Simulation summary

We ran r2SCAN shifted to the HSE06 gap + SOC on TlNpO4 (C2/c) and found that its refractive index at long wavelengths is 2.23, its electronic permittivity is 4.99, its refractive index at 589 nm is 2.36, its birefringence at long wavelengths is 0.204, its birefringence at 589 nm is 0.226 and its Abbe number is 9.1. When Rb3YbF6 (P21/c) is calculated with r2SCAN shifted to the HSE06 gap, the refractive index at long wavelengths is 1.36, the electronic permittivity is 1.85, the refractive index at 589 nm is 1.36, the birefringence at long wavelengths is 0.003, the birefringence at 589 nm is 0.003 and the Abbe number is 170. Experiment gives CuI (F-43m) a refractive index of 2.346 (at 589 nm, 298 K). Experiment gives CuI (zincblende, F-43m) an electronic permittivity of 5.5. When CuI (P-3m1) is calculated with r2SCAN shifted to the HSE06 gap + SOC, the refractive index at long wavelengths is 2.32, the electronic permittivity is 5.39, the refractive index at 589 nm is 2.44, the birefringence at long wavelengths is 0.070, the birefringence at 589 nm is 0.082 and the onset of direct absorption at 1 per μm is 2.94 eV. When SrNiTeO6 (P312) is calculated with r2SCAN+U shifted to the HSE06 gap, the refractive index at long wavelengths is 2.13, the electronic permittivity is 4.54, the refractive index at 589 nm is 2.26, the birefringence at long wavelengths is 0.210, the birefringence at 589 nm is 0.281 and the Abbe number is 10. We ran r2SCAN+rVV10 shifted to the HSE06 gap on Cs4KI5 (I4/mmm) and found that its refractive index at long wavelengths is 1.70, its electronic permittivity is 2.89, its refractive index at 589 nm is 1.74, its birefringence at long wavelengths is 0.000, its birefringence at 589 nm is 0.000 and its Abbe number is 27. We ran r2SCAN+rVV10 shifted to the HSE06 gap on Fr2AgCl4 (P4/mmm) and found that its refractive index at long wavelengths is 1.76, its electronic permittivity is 3.09, its refractive index at 589 nm is 1.67, its birefringence at long wavelengths is 0.251, its birefringence at 589 nm is 0.095 and its onset of direct absorption at 1 per μm is 1.73 eV. When Rb(H2Se)(SeH) (Cmc21) is calculated with r2SCAN+rVV10 shifted to the HSE06 gap, the refractive index at long wavelengths is 1.88, the electronic permittivity is 3.54, the refractive index at 589 nm is 1.95, the birefringence at long wavelengths is 0.037, the birefringence at 589 nm is 0.035 and the Abbe number is 18. We ran r2SCAN+U shifted to the HSE06 gap on MgTi2Si4O12 (P1) and found that its refractive index at long wavelengths is 1.73, its electronic permittivity is 2.98, its refractive index at 589 nm is 1.76, its birefringence at long wavelengths is 0.031, its birefringence at 589 nm is 0.036 and its onset of direct absorption at 1 per μm is 2.64 eV. When VP2S6 (P1) is calculated with r2SCAN+rVV10 shifted to the HSE06 gap, the refractive index at long wavelengths is 2.98, the electronic permittivity is 8.88, the refractive index at 589 nm is 2.68, the birefringence at long wavelengths is 0.414, the birefringence at 589 nm is 0.470 and the onset of direct absorption at 1 per μm is 1.33 eV. We ran r2SCAN+rVV10 shifted to the HSE06 gap on YPaS4 (C2/m) and found that its refractive index at long wavelengths is 2.41, its electronic permittivity is 5.82, its refractive index at 589 nm is 2.59, its birefringence at long wavelengths is 0.331, its birefringence at 589 nm is 0.420 and its onset of direct absorption at 1 per μm is 2.75 eV. When C12H15CuN3O5 (P-1) is calculated with r2SCAN+rVV10 shifted to the HSE06 gap, the refractive index at long wavelengths is 1.58, the electronic permittivity is 2.49, the refractive index at 589 nm is 1.60, the birefringence at long wavelengths is 0.183, the birefringence at 589 nm is 0.191 and the Abbe number is 45. We ran r2SCAN+rVV10 shifted to the HSE06 gap on Li2ZnGeBr6 (P1) and found that its refractive index at long wavelengths is 2.00, its electronic permittivity is 3.99, its refractive index at 589 nm is 2.07, its birefringence at long wavelengths is 0.047, its birefringence at 589 nm is 0.058 and its Abbe number is 19. When Ag3BiSe3 (R-3) is calculated with r2SCAN+rVV10 shifted to the HSE06 gap, the refractive index at long wavelengths is 3.73, the electronic permittivity is 13.9, the refractive index at 589 nm is 5.26, the birefringence at long wavelengths is 0.130, the birefringence at 589 nm is 0.837 and the onset of direct absorption at 1 per μm is 1.61 eV. We ran r2SCAN+U+rVV10 shifted to the HSE06 gap on ordered Rb0.5Li0.5CoBr4 (P-1) and found that its refractive index at long wavelengths is 2.13, its electronic permittivity is 4.52, its refractive index at 589 nm is 2.65, its birefringence at long wavelengths is 0.047, its birefringence at 589 nm is 0.508 and its onset of direct absorption at 1 per μm is 1.99 eV. We ran r2SCAN shifted to the HSE06 gap on Mg2InSbO6 (R3) and found that its refractive index at long wavelengths is 1.87, its electronic permittivity is 3.49, its refractive index at 589 nm is 1.90, its birefringence at long wavelengths is 0.022, its birefringence at 589 nm is 0.022 and its Abbe number is 36. We ran r2SCAN+U shifted to the HSE06 gap on Mg2CoF6 (R3) and found that its refractive index at long wavelengths is 1.41, its electronic permittivity is 1.99, its refractive index at 589 nm is 1.42, its birefringence at long wavelengths is 0.011, its birefringence at 589 nm is 0.012 and its Abbe number is 95.